Simulation summary

YZr2Co2NiSb3 in P3m1; DFT-r2SCAN; unit cell volume (Z = 2) 349.4 Å³
CdZnO2 in P3m1; MACE-MPA-0 (machine-learned potential); conventional cell volume (12 atoms) 175.4 Å³; volume per atom 14.61 Å³
Rb2NpBr4Cl2 in C2/m; r²SCAN+rVV10; unit-cell volume 596.5 Å³; number of formula units Z 2; volume per atom 33.14 Å³
Cd5Zn2STe6 in Cm; DFT-PBEsol; unit cell volume 864.5 Å³; number of atoms in the cell 28
Rh7Ga in Fm-3m; PET-MAD-S 1.6 (machine-learned potential); cell volume V (Z = 4) 437.7 Å³; volume per atom 13.68 Å³
Nb2NiC2 in P4/mbm; DFT-PBE; unit cell volume 108.2 Å³; number of atoms in the cell 10
GeScGaSe4 in I-4m2; PET-OMat-S (machine-learned potential); unit cell volume 325.8 Å³; number of atoms in the cell 14
Cu3Sn2Pb in R32; DFT-HSE06; cell volume (hexagonal axes, 36 atoms) 708.0 Å³
NH4At in P-43m; DFT-r2SCAN; unit-cell volume (6 atoms) 87.33 Å³
Be3SiPS2Cl3 in I212121; r²SCAN+rVV10; unit cell volume (Z = 4) 724.0 Å³; volume per atom 18.10 Å³
TiTlSn in P21/m; DFT-PBEsol; conventional cell volume (Z = 2) 140.1 Å³; volume per atom 23.35 Å³
TiAgAl2 in P4/mmm; LAK; volume of the unit cell 66.15 Å³; number of atoms in the cell 4